DFT results

## BiCuMo2O8 (P1)
HSE06 with spin–orbit coupling results
largest principal value of the undoped σ/τ tensor at 900 K: 0.00080 ×10¹⁸ per Ω m s
undoped σ/τ along the second-best conducting axis at 900 K: 0.00052 ×10¹⁸ per Ω m s
undoped electrical conductivity normalised by relaxation time τ (third principal axis, 900 K): 0.00031 ×10¹⁸ per Ω m s

## SnPtSe$_4$ (C2/m, No. 12)
r2SCAN with spin–orbit coupling results
remark: The undoped crystal's own electrons and holes change the coefficient by 10 μV/K or more up to 10¹⁹ per cm³ at 900 K, and the second set's often at heavier doping and lower temperature too. Those values hang on the gap, and on giving electrons and holes the same relaxation time. r2SCAN usually makes a gap too narrow. HSE06 gives these bands a gap of 0.99 eV
600 K conductivity-to-relaxation-time ratio (undoped): 0.0072 ×10¹⁸ per Ω m s
900 K conductivity-to-relaxation-time ratio (undoped): 0.14 ×10¹⁸ per Ω m s

## SnZnCu$_2$S$_4$ (P-42m, No. 111)
r2SCAN with spin–orbit coupling results
remark: The undoped crystal's own electrons and holes change the coefficient by 10 μV/K or more up to 10¹⁸ per cm³ at 300 K, up to 10²⁰ at 600 K and up to 10²⁰ at 900 K, and the second set's often at heavier doping and lower temperature too. Those values, of which some even have their sign reversed, hang on the gap, and on giving electrons and holes the same relaxation time. r2SCAN usually makes a gap too narrow. HSE06 gives these bands a gap of 0.98 eV
undoped conductivity σ along lattice vector a divided by scattering time τ at room temperature: 0.046 ×10¹⁸ per Ω m s
undoped conductivity σ along lattice vector a divided by scattering time τ at 600 K: 0.83 ×10¹⁸ per Ω m s
undoped conductivity σ along lattice vector a divided by scattering time τ at 900 K: 2.9 ×10¹⁸ per Ω m s
ratio of c-axis electrical conductivity to relaxation time at room temperature without doping: 0.040 ×10¹⁸ per Ω m s
ratio of c-axis electrical conductivity to relaxation time at 600 K without doping: 0.75 ×10¹⁸ per Ω m s
ratio of c-axis electrical conductivity to relaxation time at 900 K without doping: 2.6 ×10¹⁸ per Ω m s

## YBaSe$_2$F (P4/mmm, No. 123)
r2SCAN with spin–orbit coupling results
undoped conductivity σ along lattice vector a divided by scattering time τ at 900 K: 3.1e-05 ×10¹⁸ per Ω m s
ratio of c-axis electrical conductivity to relaxation time at 900 K without doping: 5.1e-06 ×10¹⁸ per Ω m s